DFT results

crystal; symmetry; case; theory; Sommerfeld coefficient γ [mJ/(mol K²)]
CaGePd2Si; P4/nmm, tetragonal; -; PBEsol+DMFT; 5.205
Hf4Mo; R-3m; -; PBEsol+DMFT; 9.740
TiAu2Al; P4/mmm; (110) surface, 6.5 Å film; PBEsol+DMFT; 15.836
Al3CoPd2; P4/mmm, tetragonal; -; PBEsol+DMFT; 14.934
BaMo2O6; P-31m, trigonal; -; PBEsol+DMFT; 37.368
CaGaTi; P4/nmm, tetragonal; -; PBEsol+DMFT; 7.452
AgCoCu6; Pmm2, orthorhombic; -; PBEsol+DMFT; 29.552
MnMo7; P4/mmm, tetragonal; biaxial ε∥ = -0.8%, (100) plane; PBEsol+DMFT; 25.872